First-principles data

Q: What does r2SCAN give for niobium dioxide fluoride (NbO<sub>2</sub>F) [P-1]?
A: The mean Bader charge (Nb) is 2.97 e, the mean Bader charge (O) is -1.12 e and the mean Bader charge (F) is -0.74 e.